Simulation summary

Task: estimate the HSE06 result for orthorhombic Cs2Li2VTe4 (C222, no. 21).
Answer: calculated band-gap energy 0.89 eV

Q: What does r²SCAN+rVV10 give for triclinic BaFe2GeSe6 (P1, no. 1)?
A: The calculated band-gap energy is 0.82 eV.

Q: What does TASK give for orthorhombic ordered Ga0.6Al0.4Sb (Imm2, no. 44)?
A: The calculated band-gap energy is 1.47 eV.
Experiment gives Ga0.6Al0.4Sb (alloy, F-43m) a band gap of 1.16 eV (300 K, cast ingot, p-type 8.6e17 to 2.8e18 cm-3, optical).

Q: What does r2SCAN give for RbCeNbO5 (C2/c)?
A: The calculated band-gap energy is 2.29 eV.

Q: What does HSE06+D3 give for monoclinic TeAsBr (C2/m, no. 12) (fixed TeAsI cell)?
A: The calculated band-gap energy is 0.98 eV.

Task: estimate the BEEF-vdW result for cubic TiCo (Pm-3m, no. 221) (biaxially strained by -1% in the (110) plane).
Answer: calculated band-gap energy 0.00 eV
Experimentally, unstrained TiCo (Pm-3m) has a band gap of 0 eV (a metal, no gap).

Task: estimate the DD-r²SCANH result for tetragonal RbKPdH2 (I4mm, no. 107).
Answer: calculated band-gap energy 2.16 eV

Q: What does HSE06 give for monoclinic NaCrW2O8 (P2/c, no. 13)?
A: The calculated band-gap energy is 3.46 eV.

Task: estimate the GW (G₀W₀@HSE06) result for rhombohedral Ge3As2Te6 (R-3m, no. 166).
Answer: calculated band-gap energy 0.43 eV

Q: What does r2SCAN give for CaRu2B2 (I4/mmm)?
A: The calculated band-gap energy is 0.00 eV.

Task: estimate the SCAN+rVV10 result for MgCdSe2 (P1).
Answer: calculated band-gap energy 1.80 eV

Task: estimate the r²SCAN+rVV10 result for tetragonal BaSr3Ti2Ge2O12 (P4/mmm, no. 123).
Answer: calculated band-gap energy 1.94 eV